Simulation summary

DFT (r2SCAN) run on Ni3Cu intermetallic in No. 123 finished: B0 = 205 GPa
DFT (r2SCAN) run on YRu2Si2 (yttrium ruthenium silicide) in No. 139 finished: B0 = 160 GPa
DFT (r2SCAN) run on alpha-Ta2C finished: B0 = 273 GPa
DFT (r2SCAN) run on NiGa14AlO24 in P1 finished: B0 = 182 GPa
DFT (r2SCAN) run on Ag3In2SbSe6 in No. 164 finished: B0 = 63 GPa
PET-OMat-S (machine-learned potential) run on Hg4S2SeTe in No. 12 finished: B0 = 51 GPa
DFT (r2SCAN) run on V2ZnC MAX phase finished: B0 = 176 GPa
SevenNet-l3i5 (machine-learned potential) run on HgZnSeTe in No. 25 finished: B0 = 42 GPa
r²SCAN+rVV10 run on CrTi2Te6 (chromium titanium telluride) in No. 12 finished: B0 = 33 GPa
DFT (r2SCAN) run on Rh5Ir intermetallic in No. 12 finished: B0 = 299 GPa
DFT (r2SCAN) run on Nb2CoGa3 intermetallic in No. 194 finished: B0 = 173 GPa
PET-OMat-S (machine-learned potential) run on Co2Ni4Al9 in R3 finished: B0 = 133 GPa